DFT results

## Sc₃Mo₂Si₃ [P6₃/mcm]
r²SCAN results
abs. cross section per particle volume (small sphere in water, 400–700 nm): 14 μm²/μm³
abs. cross section per particle volume (small sphere in water, 700–1350 nm): 4.0 μm²/μm³